1. W3VC4 (space group Cmm2): PBEsol+DMFT electronic specific-heat coefficient γ 8.344 mJ/(mol K²)
2. NaAg3Sc4S8 (space group R-3m), temperature: 300: self-consistent phonons (a learned potential corrected by r2SCAN, on DFT's structure as the potential relaxed it when warm) vibrational entropy at room temperature from SCPH with an r2SCAN-corrected machine-learning potential 536 J/(mol K), temperature above which the structure is dynamically stable by SCPH with a machine-learning potential corrected to r2SCAN 0.0 K, lattice anharmonicity σ at room temperature (SCPH with an r²SCAN-corrected force field, zero-point effects omitted) 0.32
3. Y$_{2}$NiIr (space group Fm-3m): r²SCAN energy above the convex hull 39 meV atom⁻¹, cohesive energy per atom 5.64 eV per atom, total DOS at the Fermi energy 0.53 per eV per atom, unenhanced Sommerfeld coefficient γ 5.00 mJ/(mol K²), volumetric mass density 9.09 g/cm^3, formation energy per atom including spin-orbit coupling -0.619 eV per atom
4. RuNi2Ga (space group P4/mmm), on the lattice of FeNi2Ga: PBEsol+DMFT electronic specific-heat coefficient γ 20.056 mJ/(mol K²)
5. amorphous Si56Al44 oxynitride with 9% N: r2SCAN+rVV10 (remark: a learned potential made the glass) vibrational entropy at room temperature 1.62 k_B per atom, ZPE 99.6 meV atom⁻¹
6. Fe$_{2}$ZrAl (space group Fm-3m): r²SCAN energy above the convex hull 170 meV atom⁻¹, cohesive energy per atom 4.80 eV per atom, total DOS at the Fermi energy 0.98 per eV per atom, unenhanced Sommerfeld coefficient γ 9.24 mJ/(mol K²), volumetric mass density 6.46 g/cm^3
7. K$_{2}$Au$_{3}$ (space group Immm): r²SCAN energy above the convex hull 0.0 meV atom⁻¹, cohesive energy per atom 2.76 eV per atom, total DOS at the Fermi energy 0.20 per eV per atom, unenhanced Sommerfeld coefficient γ 2.40 mJ/(mol K²), volumetric mass density 8.24 g/cm^3, formation energy per atom including spin-orbit coupling -0.354 eV per atom
8. copper indium ditelluride (CuInTe2) (space group R3m): PET-OMAD-S (machine-learned potential) entropy at 298.15 K 177.24 J/(mol K); vs experimental value: CuInTe2 (I-42d): standard entropy 180.8 J/(mol K) (298 K, integrated from measured Cp, low-temperature calorimetry)